Simulation summary

Formula  Symmetry  Theory  Remark  Result  experiment
ThSi2-type YbSi₂  -  DFT (r2SCAN)  -  density of states at the Fermi level 0.38 per eV per atom  -
CaYBiSe₄  P2/m, monoclinic  HSE06+SOC  -  intrinsic conductivity per unit relaxation time (σ/τ) along the best-conducting principal axis at T = 900 K 0.00049 ×10¹⁸ per Ω m s; undoped conductivity-to-relaxation-time ratio in the second most conductive principal direction at 900 K 0.00039 ×10¹⁸ per Ω m s; intrinsic conductivity per relaxation time σ/τ at 900 K along the least conductive axis 0.00016 ×10¹⁸ per Ω m s  -
BaIn₂As₂  R3̄m, rhombohedral  r²SCAN+rVV10  -  N_5d(EF) of Ba in states/(eV·Ba atom) 0.00; N_5s(EF) of In in states/(eV·In atom) 0.001; N_5p(EF) of In in states/(eV·In atom) 0.001; N_4s(EF) of As in states/(eV·As atom) 0.00; N_4p(EF) of As in states/(eV·As atom) 0.003  -
LaHfRh₂  P4/mmm, tetragonal  DFT (LDA)  -  volume per atom 18.7 Å³/atom  -
SrLa2Mn6Ge6  I4/mmm  DFT (r2SCAN)  -  bulk elastic modulus 72 GPa  -
K₄Y₃MnTe₈  R3̄m, rhombohedral  r²SCAN+rVV10  -  E_f -1.41 eV per atom  -
chalcopyrite LiInTe₂  -  DFT-PBEsol  -  volume per atom 32.4 Å³/atom  -
Zr₂Co₂₁B₆  Fm3̄m, cubic  DFT (r2SCAN)  -  interband part of Im ε(ω) at a photon energy of 0.5 eV 86; interband part of Im ε(ω) at a photon energy of 0.75 eV 46; interband part of Im ε(ω) at a photon energy of 1 eV 34; interband part of Im ε(ω) at a photon energy of 1.25 eV 34; interband part of Im ε(ω) at a photon energy of 1.5 eV 31; interband part of Im ε(ω) at a photon energy of 2 eV 28  -
rhombohedral BaTiO₃  -  DFT (r2SCAN)  -  total (electronic + ionic) dielectric constant 38.8  static permittivity 500 (trigonal perovskite, 173 to 203 K, approximate, below 100 MHz)
DyAgCu₄  F4̄3m, cubic  HISS  doubtful: the run may have ended in a false, metastable or unconverged electronic or spin state  D(E) averaged from about 0.2 eV below to about 0.2 eV above EF 0.516 states/eV per atom; electron spin polarization in an energy window around EF -2.47 %; max. atomic spin moment ms 4.364 Bohr magnetons  -
Cd₃ZnS₃Se  R3m, rhombohedral  Stillinger-Weber (force field)  without LO-TO splitting  highest optical phonon frequency at Γ 411 cm^-1  -
LaMoO4F  C2/m  DFT (r2SCAN)  -  upper limit of the phonon spectrum 990 cm^-1; ωLO,max at Γ 990 cm^-1; ⟨ωph⟩ 330 cm^-1; Debye temperature from the mean phonon frequency 634 K; largest gap in the phonon spectrum 328 cm^-1; ZPE 61.5 meV/atom  -